Task: estimate the DFT (PBE) result for cubic sodium tantalum oxide.
Answer: conventional cell volume 63.06 Å³ and number of atoms in the cell 5